La2Ni2Cd3 (Cmmm)
functional: r2SCAN meta-GGA
spread of the superconducting gap over the Fermi surface in r2SCAN, with any correction for spin-orbit coupling: 42 %
London penetration depth without defects in r2SCAN, with any correction for spin-orbit coupling: 59 nm
coherence length without defects in r2SCAN, with any correction for spin-orbit coupling: 204 nm
product of λ and the phonons' mean square energy in r2SCAN, with any correction for spin-orbit coupling: 68 meV²
logarithmic mean energy of the phonons that couple in r2SCAN, with any correction for spin-orbit coupling: 7.8 meV
thermodynamic critical field at 0 K: 21 mT